Computed values

r²SCAN run on Rh3Zr3Hf2 (Immm) finished: DOS(E_F) (with SOC) = 0.90 per eV per atom, cohesion energy calculated with SO coupling = 6.17 eV per atom
r²SCAN run on CuIr4B3 (Pmmm) finished: DOS(E_F) (with SOC) = 0.32 per eV per atom, cohesion energy calculated with SO coupling = 6.21 eV per atom
r²SCAN run on AuY2C (P6_3/mmc) finished: DOS(E_F) (with SOC) = 0.63 per eV per atom
r²SCAN run on ZnIrTiMg (F-43m) finished: DOS(E_F) (with SOC) = 0.73 per eV per atom, cohesion energy calculated with SO coupling = 4.05 eV per atom
r²SCAN run on IrCoLaSi2 (I-4m2) finished: DOS(E_F) (with SOC) = 0.35 per eV per atom, cohesion energy calculated with SO coupling = 5.72 eV per atom
r²SCAN run on Ir2Sr2O7 (Fd-3m) finished: DOS(E_F) (with SOC) = 0.39 per eV per atom
r²SCAN+rVV10 run on Nb2WTe6 (C2/m) finished: DOS(E_F) (with SOC) = 0.30 per eV per atom
r²SCAN run on AlAu6Ag3 (P2_1/m) finished: DOS(E_F) (with SOC) = 0.28 per eV per atom
r²SCAN run on BiZnPd14 (P4/mmm) finished: DOS(E_F) (with SOC) = 1.04 per eV per atom
r²SCAN run on Ca3Hf2NbN6 (C2/m) finished: DOS(E_F) (with SOC) = 0.17 per eV per atom, cohesion energy calculated with SO coupling = 6.11 eV per atom
r²SCAN+rVV10 run on InCaBa2Te5 (Cmc2_1) finished: DOS(E_F) (with SOC) = 0.43 per eV per atom
r²SCAN+rVV10 run on HfPu2Tl3Se6 (C2/m) finished: DOS(E_F) (with SOC) = 0.58 per eV per atom
r²SCAN run on CoTaY (P4/nmm) finished: DOS(E_F) (with SOC) = 0.82 per eV per atom, cohesion energy calculated with SO coupling = 5.51 eV per atom
r²SCAN run on CaTi3Bi4 (Fmmm) finished: DOS(E_F) (with SOC) = 0.41 per eV per atom
r²SCAN run on ZnPt9Ta2 (P4/mmm) finished: DOS(E_F) (with SOC) = 0.10 per eV per atom, cohesion energy calculated with SO coupling = 5.88 eV per atom
r²SCAN run on SrAgAu2Ga2 (P-3m1) finished: DOS(E_F) (with SOC) = 0.35 per eV per atom
r²SCAN run on AuPt2Mn (P4/mmm) finished: DOS(E_F) (with SOC) = 0.42 per eV per atom
r²SCAN run on TlPdCe (P-62m) finished: DOS(E_F) (with SOC) = 1.25 per eV per atom
r²SCAN+U run on IrMnCa2O6 (P2_1/c) finished: DOS(E_F) (with SOC) = 0.11 per eV per atom
r²SCAN run on Sr2AgSn (P4/mmm) finished: DOS(E_F) (with SOC) = 0.44 per eV per atom
r²SCAN run on HfCuAl (Amm2) finished: DOS(E_F) (with SOC) = 0.56 per eV per atom, cohesion energy calculated with SO coupling = 4.89 eV per atom
r²SCAN run on MgBi2O5 (Cmcm) finished: DOS(E_F) (with SOC) = 0.28 per eV per atom
r²SCAN run on Au2Fe3 (I4/mmm) finished: DOS(E_F) (with SOC) = 0.44 per eV per atom
r²SCAN run on MnAg2SbS4 (Pmn2_1) finished: DOS(E_F) (with SOC) = 0.07 per eV per atom